DFT results

| formula | space group | theory | result |
|---|---|---|---|
| EuMgNiH4 | P213, #198 | r2SCAN meta-GGA | rate of change of the band gap with pressure -20.9 meV/GPa; computed band gap volume deformation potential 1.14 eV; computed volume deformation potential of the minimum direct band gap 1.03 eV; logarithmic volume derivative of the magnetic moment 0.04; modulus of hydrostatic compression 54.4 GPa |
| Ba4Zr3S10 | I4/mmm, #139 | r2SCAN+rVV10 | rate of change of the band gap with pressure -27.6 meV/GPa; computed band gap volume deformation potential 1.93 eV; computed volume deformation potential of the minimum direct band gap 2.54 eV; modulus of hydrostatic compression 69.8 GPa |
| K6PaO6 | R-3, #148 | r2SCAN meta-GGA | rate of change of the band gap with pressure -6.9 meV/GPa; computed band gap volume deformation potential 0.15 eV; computed volume deformation potential of the minimum direct band gap 0.02 eV; logarithmic volume derivative of the magnetic moment 0.04; modulus of hydrostatic compression 22.2 GPa |
| C21H19P | P1, #1 | r2SCAN+rVV10 | rate of change of the band gap with pressure -117 meV/GPa; computed band gap volume deformation potential 1.32 eV; computed volume deformation potential of the minimum direct band gap 0.99 eV; modulus of hydrostatic compression 11.3 GPa |
| Cu2CdSnS4 | Pmn21, #31 | r2SCAN meta-GGA | rate of change of the band gap with pressure 38.8 meV/GPa; computed band gap volume deformation potential -2.75 eV; computed volume deformation potential of the minimum direct band gap -2.75 eV; modulus of hydrostatic compression 70.8 GPa |
| K6SnI8 | Fm-3m | r2SCAN+rVV10 | rate of change of the band gap with pressure -53.1 meV/GPa; computed band gap volume deformation potential 0.63 eV; computed volume deformation potential of the minimum direct band gap 0.25 eV; modulus of hydrostatic compression 11.9 GPa |
| Zn2Ga2O5 | R3m | r2SCAN meta-GGA | rate of change of the band gap with pressure 22.0 meV/GPa; computed band gap volume deformation potential -4.06 eV; computed volume deformation potential of the minimum direct band gap -4.06 eV; modulus of hydrostatic compression 184 GPa |
| Li2SrSiTe4 | I-42m, #121 | r2SCAN+rVV10 | rate of change of the band gap with pressure -72.3 meV/GPa; computed band gap volume deformation potential 2.16 eV; computed volume deformation potential of the minimum direct band gap 2.16 eV; modulus of hydrostatic compression 29.9 GPa |